Q: What does r²SCAN give for Y3AuC2 (space group P63/mmc)?
A: The Re ε_r at 633 nm wavelength is 5.6 and the optical dielectric constant (imaginary part, 633 nm) is 33.

Q: What does r²SCAN give for samarium ruthenium germanide (Sm3Ru2Ge4) (space group C2/m)?
A: The Re ε_r at 633 nm wavelength is 3.7 and the optical dielectric constant (imaginary part, 633 nm) is 15.

Q: What does r²SCAN give for IrPd4Al5 (space group P4/mmm)?
A: The Re ε_r at 633 nm wavelength is -6.0 and the optical dielectric constant (imaginary part, 633 nm) is 5.2.

Task: estimate the r²SCAN result for magnesium iridium gallium boride (Mg3Ir3Ga2B) (space group P-62m).
Answer: Re ε_r at 633 nm wavelength 8.2 and optical dielectric constant (imaginary part, 633 nm) 15

Task: estimate the r²SCAN result for magnesium iridium tin germanide (Mg4Ir2SnGe) (space group P-6m2).
Answer: Re ε_r at 633 nm wavelength 0.38 and optical dielectric constant (imaginary part, 633 nm) 15

Q: What does r2SCAN+rVV10 give for calcium indium bromide (Ca3In5Br12) (space group P-62m)?
A: The Re ε_r at 633 nm wavelength is 4.7 and the optical dielectric constant (imaginary part, 633 nm) is 0.25.

Q: What does r2SCAN+rVV10 give for AuGeTe (space group Pmn2_1)?
A: The Re ε_r at 633 nm wavelength is 13 and the optical dielectric constant (imaginary part, 633 nm) is 23.

Q: What does r²SCAN give for PtIn4 (space group I4/mmm)?
A: The Re ε_r at 633 nm wavelength is -10 and the optical dielectric constant (imaginary part, 633 nm) is 21.

Task: estimate the r²SCAN result for AgGa3Sn intermetallic (space group P2_1/m).
Answer: Re ε_r at 633 nm wavelength -29 and optical dielectric constant (imaginary part, 633 nm) 25

Q: What does r²SCAN give for palladium sulfide (Pd3S) (space group I-4)?
A: The Re ε_r at 633 nm wavelength is -1.1 and the optical dielectric constant (imaginary part, 633 nm) is 19.

Task: estimate the r2SCAN+rVV10 result for SrAg3Bi2 intermetallic (space group C2/m).
Answer: Re ε_r at 633 nm wavelength 6.1 and optical dielectric constant (imaginary part, 633 nm) 22

Task: estimate the r2SCAN+rVV10 result for palladium telluride (PdTe2) (space group C2/m).
Answer: Re ε_r at 633 nm wavelength -11 and optical dielectric constant (imaginary part, 633 nm) 23